1. Sc4SrO6 in Cmcm, (130)-oriented surface, outermost layer Sr, subsurface half a plane of O and 2 O: r2SCAN meta-GGA outward shift δz of outer Sr atoms with respect to mid-slab 0.11 Å
2. Na2HOCl in P2_1/m: r2SCAN+D4 average electronic part of the relative permittivity 2.353, mean long-wavelength refractive index 1.534
3. Sc4Se3Te3 in R-3m, -1.5% (0001) biaxial strain: r2SCAN+D3(BJ) average electron effective mass 0.53 mₑ
4. SrMo2O12As2 in P2_1/c, mobile electrons: r2SCAN+SOC maximum power factor per unit relaxation time (PF/τ) at 300 K 11 ×10¹⁰ W/(m K² s), maximum power factor per unit relaxation time (PF/τ) at 600 K 24 ×10¹⁰ W/(m K² s), maximum power factor per unit relaxation time (PF/τ) at 900 K 31 ×10¹⁰ W/(m K² s)
5. Li2Ta2O3F6 in P3121: r2SCAN+SOC magnitude of the valence-band spin splitting 0.00 meV, conduction-band spin splitting 13 meV
6. ZrCuCsBr6 in C2: r2SCAN+rVV10 volume 35.6 A^3/atom
7. TiHfPb2O6 in R3: r2SCAN meta-GGA enthalpy of formation -2.62 eV atom⁻¹
8. non-crystalline Ta2O5, silicon dopant on a tantalum site (SiTa), averaged over sites: HSE06 hybrid DFT (remark: this method failed its lab check; a learned potential made the glass; the carrier often lies away from the defect) transition level (−/3−) above E_v 4.71 eV, transition level (−/3−) below E_c 0.18 eV
9. γ-PdCl2 in P21/c, at 300 K: r2SCAN+rVV10 frequency at which the normalised accumulated lattice thermal conductivity for 100 nm crystallites reaches 50% 65 cm-1, frequency at which the normalised accumulated lattice thermal conductivity for 100 nm crystallites reaches 90% 156 cm-1
10. U2SiO8·2H2O in Fddd, p-type carriers: HSE06+SOC Seebeck coefficient α for a doping density of 1e+18/cm³ at 300 K 562 uV/K, Seebeck coefficient α for a doping density of 1e+19/cm³ at 300 K 365 uV/K, Seebeck coefficient α for a doping density of 1e+20/cm³ at 300 K 188 uV/K, Seebeck coefficient α for a doping density of 1e+21/cm³ at 300 K 74 uV/K
11. Sn5In6Sr in Immm: r2SCAN meta-GGA avg. Bader vol. (Sr) 20.9 Å³, avg. Bader vol. (In) 27.6 Å³, avg. Bader vol. (Sn) 29.2 Å³
12. GaCuBa in P2_13: r2SCAN meta-GGA λ at the reflectance dip 400 nm, reflectance at the dip 43 %
13. Nb2O3 in R-3: r2SCAN meta-GGA hole effective mass in the ab plane 0.97 mₑ, m_h* along c 1.4 mₑ
14. La2NiAg3 in Pmm2: r2SCAN meta-GGA abs. cross section per particle volume (small sphere in water, 400–700 nm) 25 μm²/μm³, abs. cross section per particle volume (small sphere in water, 700–1350 nm) 5.4 μm²/μm³
15. Pt4ScCa2Ge3 in P-4m2: r2SCAN meta-GGA ε_2 at 0.5 eV excluding the intraband (Drude) term 72, ε_2 at 0.75 eV excluding the intraband (Drude) term 48, ε_2 at 1 eV excluding the intraband (Drude) term 30, ε_2 at 1.25 eV excluding the intraband (Drude) term 19, ε_2 at 1.5 eV excluding the intraband (Drude) term 17, ε_2 at 2 eV excluding the intraband (Drude) term 9.8
16. CaZnPb in P63/mmc: HSE06 hybrid DFT calculated bandgap energy 0.00 eV